DFT-PBEsol run on AlGaTa2 (Pmmm, No. 47), (110)-oriented surface, 4.6 Å thick layer finished: computed band gap = 0.00 eV